[DFT-HSE06] ZnSnO3 glass, H on the O site, site-averaged (remark: this method missed its lab check; a learned potential made the glass; only 2 of 6 sites gave a value): vertical level position in the gap measured from E_V, charge change 0 to +1 = 1.32 eV, vertical (Franck–Condon) 0 → +1 transition level below the CBM = 1.11 eV
[DFT-HSE06] amorphous TiO2, interstitial Na, mean over sites (remark: this method missed its lab check; a learned potential made the glass; only 1 of 6 sites gave a value): vertical level position in the gap measured from E_V, charge change 0 to +1 = 2.64 eV, vertical (Franck–Condon) 0 → +1 transition level below the CBM = 1.54 eV
[DFT-HSE06] amorphous Sc2O3, Zr on Sc's site, mean over sites (remark: this method missed its lab check; a learned potential made the glass): vertical level position in the gap measured from E_V, charge change 0 to +1 = 3.61 eV, vertical (Franck–Condon) 0 → +1 transition level below the CBM = 1.88 eV, vertical level position in the gap measured from E_V, charge change -1 to 0 = 4.13 eV, vertical (Franck–Condon) -1 → 0 transition level below the CBM = 1.36 eV
[DFT-HSE06] Ga2O3 glass, interstitial F atom, site-averaged (remark: this method missed its lab check; a learned potential made the glass): vertical level position in the gap measured from E_V, charge change 0 to -1 = 2.80 eV, vertical (Franck–Condon) 0 → -1 transition level below the CBM = 0.95 eV
[DFT-HSE06] InGaZnO4 glass, Pt on the In site, site-averaged (remark: this method missed its lab check; a learned potential made the glass): vertical level position in the gap measured from E_V, charge change -3 to -2 = 1.83 eV, vertical (Franck–Condon) -3 → -2 transition level below the CBM = 0.89 eV
[DFT-HSE06] Zr2Al2O7 glass, O vacancy, site-averaged (remark: this method missed its lab check; a learned potential made the glass): vertical level position in the gap measured from E_V, charge change +1 to +2 = 2.46 eV, vertical (Franck–Condon) +1 → +2 transition level below the CBM = 2.81 eV, vertical level position in the gap measured from E_V, charge change +1 to 0 = 5.06 eV, vertical (Franck–Condon) +1 → 0 transition level below the CBM = 0.22 eV, vertical level position in the gap measured from E_V, charge change 0 to +1 = 2.78 eV, vertical (Franck–Condon) 0 → +1 transition level below the CBM = 2.49 eV